Computed values

Task: estimate the r2SCAN+D3(BJ)-ATM result for monoclinic VScO4 [P2/c].
Answer: unit cell volume (Z = 2) 121.4 Å³

Task: estimate the r²SCAN result for orthorhombic Al3LuO6 [Pbca].
Answer: unit cell volume 865.6 Å³ and number of formula units Z 8

Task: estimate the LDA result for cubic HgZr3 [Pm-3n].
Answer: unit cell volume 163.6 Å³, number of formula units Z 2 and volume per atom 20.45 Å³

Q: What does r2SCAN+D4 give for monoclinic Al2CuS3I [Cm]?
A: The unit cell volume (14 atoms) is 308.3 Å³.

Task: estimate the r2SCAN+rVV10 result for PtInS4 [P2/m].
Answer: unit cell volume (12 atoms) 244.6 Å³

Task: estimate the PET-OMat-S (machine-learned potential) result for fergusonite NbYO4.
Answer: unit cell volume 305.0 Å³ and number of atoms in the cell 24

Task: estimate the revPBE+D3(BJ) result for rhombohedral LuKS2 [R-3m].
Answer: unit cell volume (hexagonal axes, Z = 3) 287.5 Å³ and volume per atom 23.96 Å³

Task: estimate the HSE12s result for rhombohedral Ga4Ir2Sc [R-3m].
Answer: unit cell volume (hexagonal axes) 335.3 Å³, number of atoms in the cell 21 and volume per atom 15.97 Å³

Q: What does MS2 give for CaSn2S3 [I4/mmm]?
A: The unit cell volume (12 atoms) is 288.3 Å³.

Q: What does LDA give for WC-type NbN [P-6m2]?
A: The unit cell volume (Z = 1) is 20.98 Å³.

Q: What does r2SCAN+U give for monoclinic CrFe4Ra3O12 [C2]?
A: The unit cell volume (40 atoms) is 686.8 Å³ and the volume per atom is 17.17 Å³.

Q: What does r2SCAN+SOC give for orthorhombic PdKCsBr4 [Pmmm]?
A: The unit cell volume (7 atoms) is 269.5 Å³.